DFT results

Compound, Space group, Theory, Specific heat c at T = 300 K [J/g·K]
magnesium oxide, "Fm-3m, No. 225", r2SCAN meta-GGA, 0.932
scandium(III) sulfide, "Fddd, No. 70", r2SCAN meta-GGA, 0.608